Simulation summary

When C13H19NO2 (Cc, monoclinic) is calculated with r2SCAN+rVV10, the occupation n_2p per N atom is 3.5 and the barycentre of the filled part of the N 2p band referenced to the valence band edge E_v is -4.10 eV.

When In3AgAu2Y2Ca (Imm2, orthorhombic) is calculated with PET-MAD-S 1.6 (machine-learned potential), the bulk elastic modulus is 68 GPa.

We ran HSE06 on the Cd-vacancy pair (Cd_In–V_P) in indium phosphide (remark: at or just beyond a band edge in HSE06) and found that its transition level ε(0/-1) measured from the VBM is 1.44 eV and its transition level ε(0/-1) measured down from the CBM is -0.09 eV.

We ran r2SCAN+rVV10 on a Hg3Tl2S4(100) slab (C2/c, monoclinic) (TlS termination above S) and found that its surface energy per unit area is 0.37 J/m².

We ran r²SCAN on pyrite-type platinum diphosphide (Pa-3, cubic) and found that its electron DOS effective mass is 1.4 m₀, its conduction-band effective DOS at room temperature is 4.3e+19 per cm³, its CB1–CB2 separation is 0.00 eV, its hole mass is 0.24 m₀, its valence band DOS mass is 1.4 m₀ and its N_V (300 K) is 4.1e+19 per cm³.

When amorphous In0.67Sn0.18Zn0.09Al0.06O1.545 is calculated with r2SCAN+rVV10 (remark: a learned potential made the glass), the specific mass is 6.66 g/cc.

We ran r2SCAN+rVV10 on Ba3Sn2S7 (P21/c) (at 300 K) and found that its κ_lat (a axis) is 0.49 W/m-K, its κ_L,b is 0.47 W/m-K and its lattice thermal conductivity along the c axis is 0.52 W/m-K.

We ran r2SCAN+rVV10 shifted to the HSE06 gap on Tl3IBrF (P2_1/m, monoclinic) and found that its E_onset (direct absorption, α = 1/μm) is 3.36 eV, its theoretical blueshift of the absorption onset from the bandgap is 0.15 eV, its E_onset (direct absorption, α = 10/μm) is 3.56 eV, its optical absorption coefficient for vertical transitions at a wavelength of 589 nm is 0.00 per μm and its ideal solar cell efficiency for a 0.5 μm thick absorber with direct absorption only is 2.0 %.

When C44H32 (P-1, triclinic) is calculated with r2SCAN+rVV10, the heat of formation is 0.10 eV atom⁻¹.

When PaTl2Br4F2 (C2/m, monoclinic) is calculated with HSE06, the theoretical E_gap is 2.87 eV.

When F-43m CdSe(100) on F-43m CuI(100), fit 2 is calculated with r2SCAN+rVV10, the work of separation per unit interface area is 1.27 J/m², the minimum atom–atom separation across the interface is 2.35 angstrom and the interface dipole barrier is 0.02 eV.

We ran r²SCAN on InAsS4 (I-4, tetragonal) and found that its Kurtz–Perry effective second-harmonic generation coefficient d_KP is 31.9 pm/V, its largest second-harmonic generation d coefficient for all-parallel polarisations is 43.6 pm/V and its Miller coefficient is 0.347 pm/V.